Computed values

Task: estimate the DFT-PBEsol result for TiAg<sub>2</sub>Cs<sub>2</sub>Te<sub>4</sub> [C222].
Answer: transverse speed of sound in a polycrystal 1.472 km/s and elastic Debye temperature 150.2 K

Task: estimate the PET-OMat-S (machine-learned potential) result for Fe8Ni2In3Ga [Pm].
Answer: transverse speed of sound in a polycrystal 2.436 km/s and elastic Debye temperature 340.3 K

Task: estimate the DFT-PBEsol result for Cd<sub>2</sub>SiGeP<sub>2</sub>Bi<sub>2</sub> [C2].
Answer: transverse speed of sound in a polycrystal 1.807 km/s and elastic Debye temperature 201.7 K

Q: What does MACE-MPA-0 (machine-learned potential) give for Ag4MnCoAl2S8 [C2]?
A: The transverse speed of sound in a polycrystal is 1.774 km/s and the elastic Debye temperature is 215.2 K.

Task: estimate the PET-OMat-S (machine-learned potential) result for Sn<sub>2</sub>Ru<sub>6</sub>Zr<sub>3</sub>Ge [Immm].
Answer: transverse speed of sound in a polycrystal 3.161 km/s and elastic Debye temperature 412.1 K

Task: estimate the DFT-PBEsol result for MgPb<sub>3</sub>SeTe<sub>3</sub> [Amm2].
Answer: transverse speed of sound in a polycrystal 1.665 km/s and elastic Debye temperature 176.1 K

Task: estimate the hybrid DFT (HSE06) result for NiCoB<sub>2</sub> [Amm2].
Answer: transverse speed of sound in a polycrystal 4.477 km/s and elastic Debye temperature 754.7 K

Q: What does PET-OMAD-S (machine-learned potential) give for Zr8CuRuRh2 [I4/mmm]?
A: The transverse speed of sound in a polycrystal is 2.482 km/s and the elastic Debye temperature is 312.5 K.

Q: What does SevenNet-0 (machine-learned potential) give for GaAl<sub>5</sub>IrCa [P4mm]?
A: The transverse speed of sound in a polycrystal is 2.098 km/s and the elastic Debye temperature is 262.9 K.

Q: What does MACE-MPA-0 (machine-learned potential) give for Si<sub>5</sub>C<sub>3</sub>Sn<sub>2</sub> [Cm]?
A: The transverse speed of sound in a polycrystal is 3.267 km/s and the elastic Debye temperature is 429.3 K.

Q: What does DFT-PBEsol give for Ni<sub>5</sub>Ag<sub>2</sub> [I4/mmm]?
A: The transverse speed of sound in a polycrystal is 2.504 km/s and the elastic Debye temperature is 364.1 K.

Task: estimate the PET-MAD-S 1.6 (machine-learned potential) result for SnHg<sub>2</sub>GeAs<sub>3</sub>P [P1].
Answer: transverse speed of sound in a polycrystal 2.000 km/s and elastic Debye temperature 224.4 K